| Crystal | Space group | System | lab value | Functional | Remark | Result |
|---|---|---|---|---|---|---|
| CaB2HfO6 | R-3c | - | - | r2SCAN | - | formation energy -3.19 eV atom⁻¹ |
| MnRh6SiAs3 | P-6m2 | - | - | r2SCAN | - | As 4s electron count per atom (filled states) 1.6; centre of gravity of the occupied As 4s states with respect to the Fermi energy -12.42 eV; As 4p electron count per atom (filled states) 3.4; centre of gravity of the occupied As 4p states with respect to the Fermi energy -5.01 eV |
| LiInTe2 | I-42d | - | - | r2SCAN with independent particles and HSE06's gap, at 589 nm | - | refractive-index anisotropy Δn at 589 nm (when below the direct energy gap) 0.004; sub-direct-gap refractive index n(589 nm) 2.87 |
| La6RuTe5 | C2/m | - | - | r2SCAN+rVV10 | - | C11 88.8 GPa; C12 26.9 GPa; C13 37.8 GPa; C22 85.8 GPa; C23 34.7 GPa; C33 75.8 GPa |
| GaAs0.875P0.125/Al0.5Ga0.5As on GaAs(110) | - | - | - | HSE06+SOC | - | conduction-band edge of Al0.5Ga0.5As above that of GaAs0.875P0.125 0.305 eV; valence-band edge of GaAs0.875P0.125 above that of Al0.5Ga0.5As 0.251 eV; theoretical Eg(GaAs0.875P0.125) 1.387 eV; theoretical Eg(Al0.5Ga0.5As) 1.943 eV |
| Sc4IrAu2Zn | R-3m | - | - | r2SCAN | - | real relative permittivity (n² − k²) at 633 nm -2.5; Im(ε) at 633 nm 11 |
| Ba2RhIn2 | C2/m | - | - | r2SCAN | - | ρ × λ (worst axis) 47.3 ×10⁻¹⁶ Ω m² |
| Al2Si2O7 | C2/c | - | Al2Si2O7 (metakaolinite): density 2.6 g/cm³ (298 K) | r2SCAN+rVV10 | - | density 3.22 g/cm^3; E_hull (compound itself excluded from the hull) 13 meV atom⁻¹; cohesive energy (E_coh) 6.56 eV atom⁻¹ |
| Li2ReBr6 | C2/m | - | - | r2SCAN+rVV10 | - | E_exf per unit area 12.6 meV Å⁻²; exfoliation energy E_exf (dispersion term omitted) 2.43 meV Å⁻² |
| Co7Ag | P-6m2 | - | - | EAM (force field) | - | volume 12.0 Å³ per atom |
| ScTiAs(001) | P4/nmm | - | - | r2SCAN+rVV10 | - | E_surf 1.37 J/m² |
| a-Zn-In-O (cation ratio Zn:In = 78:22) | - | - | - | r2SCAN+rVV10 | a learned potential made the glass | density 5.85 g/cm^3 |
| C10H8BrS8 | C2/c | - | - | r2SCAN+rVV10 | - | Br-site Vzz 1.98 ×10²¹ V/m²; asymmetry parameter of the electric field gradient at Br 0.82; magnitude of e²qQ/h at the Br site 14.8 MHz; maximum bromine nuclear quadrupole resonance (NQR) frequency 8.18 MHz |
| Rb2BaOs2O7 | I4/mmm | - | - | r2SCAN | - | total magnetic moment per atom 0.00 μB/atom |
| TiSi2(111) (Fddd)/hexagonal AlN(10-10) junction | - | - | - | r2SCAN+rVV10 | this method failed a lab check: work of separation | work of separation 1.81 J/m² |
| Pt2Te | C2/m | Pt-site Pd (8-fold site), 1 in 24 | - | HSE06 | - | N(E) within ~0.4 eV of EF 0.368 states/eV per atom |
| FeSb2Se4 | C2/m | at 300 K | - | r2SCAN+rVV10 | - | lattice thermal conductivity along [010] 2.1 W/mK |
| SOF2 | P21/c | - | - | HSE06+D3 | - | volume 16.7 Å³ per atom |
| Mg3Ir3Zn2B | P-62m | - | - | r2SCAN | - | C11 283 GPa; C12 121 GPa; C13 80.3 GPa; C33 296 GPa; C44 78.6 GPa |
| Be2PdO4 | Cmmm | - | - | r2SCAN | - | theoretical Eg 2.15 eV |
| AsCl3 | R-3 | at 3 GPa | - | rev-vdW-DF2 | - | theoretical minimum vertical band gap 3.077 eV |
| Rb6I5 | C2/m | - | - | r2SCAN+rVV10 | - | number of electrons per f.u. not assigned to any atom 0.50 |
| Cd3PbS3Se | P4/mmm | - | - | HSE06 | doubtful: it includes the strain energy of another functional's geometry | formation energy -0.52 eV atom⁻¹ |
| PdBe4Al | F-43m | - | - | r2SCAN | - | ratio of absorption cross-section to particle volume for a small sphere suspended in water at wavelengths of 400 to 700 nm 8.6 μm²/μm³; ratio of absorption cross-section to particle volume for a small sphere suspended in water at wavelengths of 700 to 1350 nm 11 μm²/μm³ |